DFT results

r2SCAN+U run on MnFeO₄H₂ (Fdd2) finished: mass density = 4.40 g/cm3
PBEsol run on ZnCdAs₂S₇ (C2), on the lattice of CdZnV2S7 finished: calculated smallest direct gap = 0.939 eV
r²SCAN run on Ni₁₅Co₅Ti₃P₆ (R3m) finished: average volume per atom = 11 Å³ per atom
PBEsol run on Cd2TeS (Cm) finished: mean separation ⟨d⟩ between sulfur and its 4 closest neighbors = 2.571 Å, mean separation ⟨d⟩ between tellurium and its 4 closest neighbors = 2.777 Å
r²SCAN run on Gd2Tl (P63/mmc) finished: E_form = -0.4 eV per atom
r2SCAN+rVV10 run on rock salt europium(II) telluride finished: mass density = 6.74 g/cm3, cohesive energy = 4.42 eV per atom [measured: density 6.48 g/cm³]
PBEsol run on PbBaSe₂ (P4/mmm) finished: compression modulus = 45 GPa
r²SCAN run on KSiH₃ (silylpotassium) (R3m) finished: magnetic moment = 0.0 Bohr magnetons per atom